DFT results

| formula | space group | functional | result |
|---|---|---|---|
| spinel MnCr2S4 | Fd-3m | r²SCAN | magnetic moment per formula unit 6.00 μB |
| CsAgTe | Cmcm | r2SCAN+rVV10 | magnetic moment 0.00 μB/formula unit |
| Ag2ScInS4 | R-3m | r2SCAN+rVV10 | magnetic moment 0.00 μB/formula unit |
| Sr2CuF6 | Cmce | r2SCANh | total spin moment per formula unit 1.00 μB |